DFT results

We ran DFT-r2SCAN on Pt2Sn3 [P21/m] (+3% biaxial strain in the (010) plane) and found that its d_max from Pt to its first coordination shell is 3.400 Å and its out-of-plane strain ε⊥ for the (010) orientation is -4.236 %.

When monoclinic Eu₂(CO₃)₃ [C2] is calculated with r²SCAN shifted to the HSE06 gap, the direct absorption edge (α = 1 μm⁻¹) is 3.11 eV, the calculated absorption onset energy minus bandgap is 0.02 eV, the direct absorption edge (α = 10 μm⁻¹) is 3.16 eV, the α_dir(589 nm) is 0.00 per μm and the ideal PCE at 0.5 μm absorber thickness (direct transitions only) is 3.4 %.

When a (123̄2)-oriented rhombohedral CsNO₃ surface [R3m] is calculated with r²SCAN+rVV10, the surface energy σ is 0.28 J m⁻².

When tetragonal Mn₄Al₄SiGe₃ [I4mm] is calculated with SevenNet-l3i5 (machine-learned potential), the formation energy per atom is -0.26 eV per atom.